[r2SCAN+rVV10] tin(II) bromide iodide (SnIBr) [Pnma, No. 62]: density ρ = 5.38 g/cc, energy relative to competing phases = 22 meV per atom, cohesive energy per atom = 2.80 eV/atom
[r2SCAN+rVV10] Tc-Al compound Tc2Al3 [P-3m1, No. 164]: density ρ = 5.62 g/cc, energy relative to competing phases = 349 meV per atom, cohesive energy per atom = 5.05 eV/atom, density of states at the Fermi energy = 0.78 per eV per atom [observed: density = 6.022 g/cm³ (X-ray)]
[r2SCAN] Fe4Pt [I4/m]: density ρ = 11.01 g/cc, cohesive energy per atom = 5.04 eV/atom, density of states at the Fermi energy = 0.53 per eV per atom
[r2SCAN] Rh4Sb9Te4Y13 [P-1, No. 2]: density ρ = 6.33 g/cc, energy relative to competing phases = 44 meV per atom, cohesive energy per atom = 4.89 eV/atom, density of states at the Fermi energy = 0.11 per eV per atom